Calculated properties

- TaMoO4 (I41md): DFT-HSE06 theoretical E$_{g}$ (direct) 1.08 eV
- InSe$_{3}$ (P1, triclinic): DFT-HSE06 theoretical E$_{g}$ (direct) 1.54 eV
- Cd3ZnSe4 (P-43m): DFT-HSE06 theoretical E$_{g}$ (direct) 1.70 eV, theoretical E$_{g}$ (with SOC) 1.56 eV
- VMn$_{3}$Br$_{8}$ (R$\bar{3}$m, rhombohedral): DFT-HSE06 theoretical E$_{g}$ (direct) 3.85 eV
- AcH$_{2}$F (P6$_{3}$/mmc, hexagonal): DFT-HSE06 theoretical E$_{g}$ (direct) 3.82 eV, theoretical E$_{g}$ (with SOC) 3.32 eV, theoretical smallest direct gap including spin–orbit coupling (SOC) 3.81 eV
- Sc$_{3}$GdO$_{6}$ (P2$_{1}$/m, monoclinic): DFT-r2SCAN theoretical E$_{g}$ (direct) 3.12 eV
- C$_{14}$H$_{14}$Br$_{4}$O$_{5}$ (P$\bar{1}$, triclinic): DFT-HSE06 theoretical E$_{g}$ (direct) 4.60 eV, theoretical E$_{g}$ (with SOC) 4.56 eV
- CdZnTeSe (R3m): HSE06+D3 theoretical E$_{g}$ (direct) 1.72 eV, mass density 5.78 g/cc, decomposition energy (negative if stable) 32 meV atom⁻¹